Crystal & Symmetry & Method & Result \\
\hline
As2CdO8Th & I-4m2 & r²SCAN+rVV10, averaged at 300 K & mean hole mass 3.40 mₑ \\
ordered InAs0.5P0.5 & P3m1 & a calculation of effective masses (r²SCAN on HSE06+D3's structure, without spin-orbit coupling) & mean hole mass 0.71 mₑ; density-of-states mass of the electrons 0.06 mₑ; electron mass in the lightest direction 0.06 mₑ; electron mass in the heaviest direction 0.07 mₑ; electrons' distance to the next band at their edge 0.42 eV; density-of-states mass of the holes 1.30 mₑ \\
Mg2BiI & R-3m & r²SCAN+rVV10, averaged at 300 K & mean hole mass 0.73 mₑ \\
ordered InI0.5Br0.5 & Pmma & r²SCAN, averaged at 300 K & mean hole mass 0.30 mₑ \\
Bi4PbTe7 & P-3m1 & r²SCAN, averaged at 300 K & mean hole mass 0.17 mₑ \\
BaO4Sb2 & C2/m & r²SCAN, averaged at 300 K & mean hole mass 1.61 mₑ \\
InO16Sb4Y3 & P2 & a calculation of effective masses (r²SCAN on HSE06's structure, without spin-orbit coupling) & mean hole mass 4.59 mₑ; density-of-states mass of the electrons 0.38 mₑ; electron mass in the lightest direction 0.37 mₑ; electron mass in the heaviest direction 0.42 mₑ; electrons' distance to the next band at their edge 1.68 eV; density-of-states mass of the holes 5.63 mₑ \\
Cu2GeMgSe4 & Pmn21 & r²SCAN+rVV10, averaged at 300 K & mean hole mass 0.76 mₑ \\
double perovskite AuBiBr6Cs2 & - & r²SCAN+rVV10, averaged at 300 K & mean hole mass 0.30 mₑ \\
I7LaMg2 & C2/m & r²SCAN+rVV10, averaged at 300 K & mean hole mass 1.68 mₑ \\
Sn2P2S6 & R-3 & r²SCAN+rVV10, averaged at 300 K & mean hole mass 0.81 mₑ \\
triclinic NbS3 & - & r²SCAN+D4, averaged at 300 K & mean hole mass 2.21 mₑ \\